DFT results

r2SCAN+U shifted to the HSE06 gap run on triclinic W2AlFeO8 (P-1, No. 2) finished: computed absorption onset relative to the band gap = 0.04 eV, direct-transition absorption onset at α = 10 × 10⁴ cm⁻¹ = 1.25 eV, α_dir(589 nm) = 4.3 per μm, theoretical maximum power conversion efficiency of a 0.5 μm thick solar cell from direct absorption = 31.6 %